Simulation summary

a learned potential, harmonic, at constant volume, without any electrons' part, on a structure that the potential relaxed and DFT didn't gives Be3N2 in Ia-3 a MLIP harmonic C_V(298 K) of 61.0 J/(mol K). When it is measured, the heat capacity is 15.38 cal/(mol K) (α, cubic, 298 K).
r2SCAN gives MgAg₆Al₃ in P2₁/m, #11 an energy above the ground-state hull of 27 meV/atom, a cohesion energy of 3.04 eV atom⁻¹, a density of states at the Fermi energy of 0.22 per eV per atom, a Sommerfeld constant without mass enhancement of 5.2 mJ/(mol K²) and a ρ_calc of 7.49 g/cm3.